Calculated properties

| Formula | Method | Result |
|---|---|---|
| interface of β-AlGaO3 with β-(AlxGa1−x)2O3 (x = 0.75), strained to β-AlGaO3 (001) | a dielectric-dependent hybrid+SOC | conduction band offset E_c(β-Al1.5Ga0.5O3) − E_c(β-AlGaO3) 0.380 eV; calculated band gap of β-AlGaO3 6.35 eV; calculated band gap of β-Al1.5Ga0.5O3 6.91 eV |
| interface of HgxCd1−xS (x = 0.375) with Hg0.4375Zn0.5625S0.125Se0.875, strained to InP (001) | HSE06+SOC | conduction band offset E_c(Hg0.4375Zn0.5625S0.125Se0.875) − E_c(Hg0.375Cd0.625S) 0.122 eV; valence band offset E_v(Hg0.375Cd0.625S) − E_v(Hg0.4375Zn0.5625S0.125Se0.875) -0.470 eV; calculated band gap of Hg0.375Cd0.625S 1.370 eV; calculated band gap of Hg0.4375Zn0.5625S0.125Se0.875 1.022 eV |